DFT results

At the HSE06 level, CoNi2Na3O6 in C2/m, no. 12 shows a calculated bandgap of 1.26 eV. According to r²SCAN+rVV10, CuAuBi in P-3m1 has a magnitude of e²qQ/h at the Bi site of 102 MHz and a highest zero-field quadrupole resonance frequency of the Bi nuclei of 17.0 MHz. According to r2SCAN, InNi2La5 in I4/mcm, no. 140 has a magnitude of e²qQ/h at the In site of 83.6 MHz and a highest zero-field quadrupole resonance frequency of the In nuclei of 13.9 MHz. At the r2SCAN level, Zn3MgCa4 in R-3m, no. 166 shows a CIELAB lightness of 80, an a* value of -3, a b* of -1 and a CIELAB chroma of 3.